DFT results

Au on InAlAs₂(110); r²SCAN with HSE06 band edges (remark: this method failed a lab check: a barrier's change between two contacts on one III–V crystal; this method failed a lab check: a barrier's change between two nitrides or other such compounds on Si or Ge); n-type Schottky barrier: 0.758 eV; p-type Schottky barrier: 0.602 eV
WGe₂ on Si(111); r²SCAN with HSE06 band edges; n-type Schottky barrier: 0.68 eV; p-type Schottky barrier: 0.44 eV
NiSi₂(110) on CdTe(110); r²SCAN+rVV10 with HSE06 band edges (remark: this method failed a lab check: a barrier's change between two metals on one substrate); n-type Schottky barrier: 0.252 eV; p-type Schottky barrier: 1.04 eV
NiSi(011) on CdTe(100); r²SCAN+rVV10 with HSE06 band edges (remark: this method failed a lab check: a barrier's change between two metals on one substrate); n-type Schottky barrier: 0.67 eV; p-type Schottky barrier: 0.63 eV